Formula	Symmetry	experiment	Theory	Remark	E_f [eV per atom]
K2GeClBr3	Immm, orthorhombic	-	rev-vdW-DF2	-	-1.53
Sc5C3N	P63mc	-	r2SCAN meta-GGA	-	-0.84
Ag2W3Ta	Cmmm, orthorhombic	-	r2SCAN meta-GGA	-	0.37
rock-salt zirconium(IV) carbide	Fm-3m, cubic	formation enthalpy = -44.4 kcal/mol (298 K)	rVV10	-	-0.82
Ga7CuBa2	P-4m2, tetragonal	-	r2SCAN meta-GGA	-	-0.44
W9Si	P4/nmm, tetragonal	-	r2SCAN meta-GGA	-	-0.05
PtTa2Si2	Immm, orthorhombic	-	HSE06 hybrid DFT	doubtful: it includes the strain energy of another functional's geometry	-0.74
Sc8Ge3SbTe4	R-3m, rhombohedral	-	r2SCAN meta-GGA	-	-1.21